Computed values

formula	symmetry	theory	estimated photon energy of 5d → 4f emission from trivalent cerium [eV]
Rb<sub>4</sub>Sr<sub>2</sub>ZrNbO<sub>7</sub>N	Pc	an estimate of Ce³⁺'s light (r2SCAN+U ΔSCF and a learned potential's force constants, scaled to measurement)	1.81
Na2Ba5Mg3H18	R-3	an estimate of Ce³⁺'s light (r2SCAN+U ΔSCF and a learned potential's force constants, scaled to measurement)	2.01